DFT results

La3AgAl3Ge2 (P-62m)
functional: r²SCAN
shear modulus μ: 25.6 GPa
Young modulus: 68.5 GPa
Poisson ratio: 0.34
crystal density: 5.93 g/cm^3
bulk modulus of elasticity: 69.9 GPa
universal anisotropy index A^U: 7.9

Sc4PdGa3 intermetallic (P4/mmm)
functional: r²SCAN
lattice constant a: 3.337 Å
lattice constant c: 13.26 Å

Ba3Ir2Sn4 (C2/m), 193Ir Mössbauer spectrum
functional: r²SCAN
isomer shift at Ir nuclei with respect to a metallic Ir absorber: -0.32 mm/s

GaAl4P4As (R3m), +1.2% shear strain between [0001] and [11-20]
functional: r²SCAN
nearest-neighbor distance averaged over all atoms: 2.373 Å
d_min(Ga–first shell): 2.369 Å
distance from Ga to its farthest first-shell neighbor: 2.384 Å

BaPtZnGa (R3m)
functional: r²SCAN
remark: metallic, and in good metals electrons carry most of the heat
Pugh's ratio B/G: 2.84
longitudinal acoustic velocity: 3.43 km s⁻¹
shear-wave speed c_s: 1.68 km s⁻¹
average sound velocity: 1.89 km s⁻¹
T_D: 193 K
minimum lattice thermal conductivity κ_min: 0.45 W/mK

La8IrAl2 (C2/m)
functional: r²SCAN
Al 3p orbital occupancy per atom: 2.1
centroid of the occupied Al 3p PDOS (E_F = 0): -1.34 eV

yttrium silicide (Y5Si4) (P2_1/c), (010)-oriented surface, outermost layer 3 Y, subsurface Y
functional: r²SCAN
mean tensile surface stress (τ_11 + τ_22)/2: 0.7 N/m

As2Se2S (C2/m), point defect V_S
functional: r2SCAN+rVV10 with HSE06 band edges
remark: further charges may be stable; From another starting structure this defect rearranged the whole cell, so a lower form exists, its energies are upper limits, and its levels may be wrong
zero-phonon energy for electron capture at a centre of charge +2: 0.56 eV
lattice relaxation energy for electron capture by the +2 charge state: 0.36 eV
mean phonon energy ħω for electron capture at q = +2: 18 meV
lower-bound Huang-Rhys factor for capture of an electron by the defect with charge +2: 20.1
classical ΔE_b for nonradiative electron capture at charge +2: 0.03 eV

vanadium molybdenum fluoride (VMoF6) (R-3), (10-10)-oriented surface, 7.4 Å film
functional: LDA+U
computed VBM–CBM gap: 0.36 eV

gold ruthenium oxide (AuRuO2) (P-42_1m)
functional: r²SCAN
atomic volume: 12.6 Å^3/atom

sodium lithium silver selenide (Na2LiAgSe2) (Ibam)
functional: r²SCAN
effective hole mass along the crystallographic c axis: 0.39 mₑ
m_h* (∥ a): 0.75 mₑ
hole effective mass along b: 2.2 mₑ

LiTcO4·3H2O (P6_3mc)
functional: r2SCAN+rVV10
average self-force constant of Li: 56 N/m
average self-force constant of Tc: 1146 N/m
average self-force constant of O: 409 N/m
average self-force constant of H: 277 N/m